DFT results

C2H5NS (P21/c)
functional: r2SCAN+rVV10
electron effective mass m*: 1.50 m0

InGa3Sb4 (Cm)
functional: HISS
electron effective mass m*: 0.05 m0

BaGdAgSeS2 (Cmcm)
functional: r2SCAN+rVV10
electron effective mass m*: 0.91 m0

C8H6BrIN2O3 (P-1, triclinic)
functional: r2SCAN+rVV10
electron effective mass m*: 3.60 m0